First-principles data

Formula & Space group & Theory & Square root of the per-axis mean-square displacement (MSD) of Cs at 0 K [angstrom] & Square root of the per-axis mean-square displacement (MSD) of Zn at 0 K [angstrom] & Square root of the per-axis mean-square displacement (MSD) of Br at 0 K [angstrom] \\
\hline
orthorhombic Cs$_2$ZnBr$_4$ & #62 & r2SCAN+rVV10 & 0.056 & 0.052 & 0.061 \\